First-principles data

crystal & space group & case & method & remark & result \\
\hline
AgPd₂Se₃ & P3̄m1, No. 164 & - & r2SCAN & - & stiffness matrix element C11 102 GPa; stiffness matrix element C12 44.7 GPa; stiffness matrix element C13 49.9 GPa; stiffness matrix element C33 70.8 GPa; stiffness matrix element C44 17.9 GPa; stiffness matrix element C14 10.2 GPa \\
Y3ONS2 & C2/m & N vacancy & HSE06 & further charges may be stable & charge-state transition level (3+/2+) referenced to the VBM 1.22 eV; charge-state transition level (3+/2+) under the CBM 2.01 eV; charge-state transition level (2+/+) referenced to the VBM 2.02 eV; charge-state transition level (2+/+) under the CBM 1.22 eV \\
ZrZnInAl & Pmmm, No. 47 & Ag(In) center, 1 in every 8 substituted & r2SCAN+rVV10 & - & density of electronic states g(E) within roughly 0.4 eV on either side of the Fermi level 0.265 states/eV per atom \\
Li4V2F9 & P-3c1 & - & r2SCAN+U & - & Bader volume averaged over Li sites 2.9 Å³; Bader volume averaged over V sites 8.7 Å³; Bader volume averaged over F sites 13.5 Å³ \\
BaMn₂Sb₂ & I4/mmm, No. 139 & - & r2SCAN+rVV10 and HSE06 & - & static εr 21 \\
CaPt₃ZnAl & P2/m, No. 10 & - & PET-OMat-S (machine-learned potential) & - & lowest ω_opt(Γ) (< 0 if imaginary) 53.37 cm⁻¹ \\
Sc₆RuIn₅ & Cmmm, No. 65 & - & r2SCAN & - & electric field gradient (EFG) Vzz at ruthenium nuclei 3.78 ×10²¹ V/m²; Ru quadrupolar asymmetry parameter ηQ 0.49; magnitude of CQ(Ru) 42.0 MHz; frequency of the uppermost Ru NQR line 12.1 MHz \\
Y₃Cu₃SeS₅ & P31m, No. 157 & - & HISS & - & theoretical minimum direct band gap 3.405 eV; hole effective mass (harmonic mean over directions) 0.493 m_0 \\
Cd₂TeCl₂ & P3̄m1, No. 164 & - & HSE06+D3(BJ) & - & theoretical Eg 0.7 eV \\
edgarbaileyite (Hg₆Si₂O₇) & - & excess electron self-trapped as a small polaron & r2SCAN & no self-trapped carrier was found & EST 0.00 eV \\
BaSrPdIn & R3m & - & r2SCAN+rVV10 & - & minimum palladium–indium bond distance d_min 2.72 Å; minimum strontium–indium bond distance d_min 3.35 Å; minimum barium–palladium bond distance d_min 3.47 Å \\
CrTi₂(PO₄)₃ & C2/c, No. 15 & - & r2SCAN+U & has imaginary modes; may be too low, without LO-TO splitting & high-frequency edge of the phonon DOS 1074 cm⁻¹ \\
MnPtCuZn & F4̄3m, No. 216 & - & r2SCAN & - & Bader volume averaged over Mn sites 11.2 Å³; Bader volume averaged over Pt sites 20.1 Å³; Bader volume averaged over Cu sites 11.8 Å³; Bader volume averaged over Zn sites 11.5 Å³ \\
AgPtO₂ & P2/m, No. 10 & - & r2SCAN & - & stiffness matrix element C44 42.5 GPa; stiffness matrix element C55 37.3 GPa; stiffness matrix element C66 21.3 GPa; stiffness matrix element C15 4.9 GPa; stiffness matrix element C25 5.5 GPa; stiffness matrix element C35 -14.2 GPa \\
Ca₂CdZn₂Te₅ & I4̄m2, No. 119 & - & HSE06 & - & lowest ω_opt(Γ) (< 0 if imaginary) 12.91 cm⁻¹ \\
PtS & P42/mmc & -1% uniaxial strain along [100] & PBEsol & - & lowest ω_opt(Γ) (< 0 if imaginary) 107.4 cm⁻¹; average lattice thermal conductivity at room temperature 59.50 W/(m·K); lattice thermal conductivity perpendicular to the c axis at room temperature 59.23 W/(m·K); c-axis lattice thermal conductivity at room temperature 60.06 W/(m·K); average lattice thermal conductivity of the isotopically pure crystal at room temperature 61.86 W/(m·K) \\